When the 99Ru nuclear gamma resonance (NGR) spectrum of monoclinic SrCa3Ru4O12 (Pm) is calculated with r2SCAN, the mean isomer shift against Ru metal is -0.32 mm/s.

When rhombohedral In6WO12 (0001)/hexagonal GaS (0001) is calculated with r2SCAN+rVV10, the work of separation is 0.38 J/m², the shortest distance across is 3.00 Å and the interface dipole is 0.58 eV.

When Si-site P in tetragonal AgCuZnSiTe4 (I-4) (at the defect's most favorable μ limit) is calculated with r2SCAN+rVV10 with HSE06 band edges, the formation energy with Fermi level at valence band top (charge +1) is 1.11 eV, the formation energy with Fermi level at valence band top (charge 0) is 1.44 eV and the formation energy with Fermi level at valence band top (charge -1) is 2.18 eV.

When interstitial H in MgZnSe2 (Pmc21) is calculated with DD-RSH-CAM, the transition level above valence band (+1/-1) is 2.36 eV and the transition level below conduction band (+1/-1) is 1.44 eV.

When orthorhombic VCo5Pt6 (Immm) is calculated with r2SCAN, the volume is 13.5 Å³ per atom.

When tetragonal Mg2CrBi (P4mm) is calculated with r2SCAN+rVV10, the formation energy is -0.13 eV per atom.

We ran HSE06 on tetragonal Cd4SSe2Te (I-4) and found that its calculated band gap is 1.59 eV.

We ran r2SCAN+rVV10 on a single platinum impurity atom in monoclinic Ti3Te4 (C2/m) (remark: it replaces Te) and found that its heat of solution at saturation is 1.65 eV and its change of volume is -11.2 Å³ per solute atom.

When rhombohedral La2Mg16In (R3m) is calculated with r2SCAN, the states at the Fermi level per eV per atom of its element (La 5d) is 0.86, the states at the Fermi level per eV per atom of its element (La 4f) is 0.082, the states at the Fermi level per eV per atom of its element (In 5s) is 0.020 and the states at the Fermi level per eV per atom of its element (In 5p) is 0.28.

When MgCdTeS (Cm) is calculated with HSE06, the calculated band gap is 2.10 eV.

Measurements on Sb2O5 (cubic) find a formation enthalpy of -1007.5 kJ/mol (298 K). We ran SevenNet-0 (machine-learned potential) on orthorhombic Sb2O5 (Pbam) and found that its formation energy is -1.24 eV per atom.

We ran vdW-DF2 on tetragonal Cu5Zn2Al (I4/mmm) and found that its formation energy is -0.17 eV per atom.